Computed values

GFN1-xTB (tight binding) predicts that 2H-SiGe has a unit cell volume of 92.63 Å³ and a number of formula units Z of 2.
r²SCAN gives Mo$_2$TiZrC$_4$ (C2/m) a unit cell volume of 174.4 Å³, a number of formula units Z of 2 and a volume per atom of 10.90 Å³.
PBEsol+U predicts that PtPdFe$_2$Hf$_4$Sb$_4$ (I$\bar{4}$) has a unit cell volume of 460.3 Å³ and a number of formula units Z of 2.
GGA-PBE predicts that NbCrCSi (Pmm2) has a unit cell volume of 49.74 Å³ and a number of formula units Z of 1.
GGA-PBEsol predicts that ordered Zr$_{0.25}$Ti$_{0.75}$O$_2$ (C222) has a unit cell volume of 290.3 Å³ and a number of atoms in the cell of 24.
PET-OMat-S (machine-learned potential) gives chalcopyrite GaLiTe$_2$ a unit cell volume (16 atoms) of 492.5 Å³.
r²SCAN predicts that Hf$_2$MgC (R$\bar{3}$m) has a unit cell volume (hexagonal axes) of 216.2 Å³, a number of atoms in the cell of 12 and a volume per atom of 18.02 Å³.
HISS gives CdAlSbO (Cm) a unit cell volume of 178.6 Å³ and a number of formula units Z of 2.